Calculated properties

We ran r²SCAN+rVV10 on MgZnO2(010) (space group Pmc2_1, no. 26) (atoms: as cut) and found that its surface semi-local DFT ionization potential (IP) is 6.06 eV and its surface semi-local DFT electron affinity (EA) is 3.44 eV.
We ran r²SCAN+rVV10 on Ga4O5F2(001) (space group C2/m, no. 12) and found that its surface semi-local DFT ionization potential (IP) is 10.29 eV and its surface semi-local DFT electron affinity (EA) is 7.10 eV.
When Na2Sr2Th3N6(0001) (space group R-3m, no. 166) is calculated with r²SCAN+rVV10, the surface semi-local DFT ionization potential (IP) is 1.88 eV and the surface semi-local DFT electron affinity (EA) is 0.38 eV.
When aluminum metaborate(001) (space group P2_1/c, no. 14) is calculated with r²SCAN+rVV10, the surface semi-local DFT ionization potential (IP) is 9.25 eV and the surface semi-local DFT electron affinity (EA) is 3.27 eV.
When the (100) surface of tetragonal spinel LiZnNbO4 (space group P4322) (atoms: as cut) is calculated with r²SCAN+rVV10, the surface semi-local DFT ionization potential (IP) is 7.18 eV and the surface semi-local DFT electron affinity (EA) is 3.76 eV.
When Si3C5(110) (space group P-43m, no. 215) is calculated with r²SCAN+rVV10 (remark: a learned potential puts a cut that couldn't be used 0.32 J/m² lower), the surface semi-local DFT ionization potential (IP) is 6.55 eV and the surface semi-local DFT electron affinity (EA) is 4.89 eV.